We ran r²SCAN on ordered Mg0.5Zn0.5S0.75Te0.25 (#38) (-3.6% axial strain along [010] at fixed cross-section) and found that its lowest optical phonon at the zone centre (negative if imaginary) is 47.44 cm⁻¹, its mean electronic relative permittivity is 5.087 and its long-wavelength refractive index (mean over directions) is 2.255.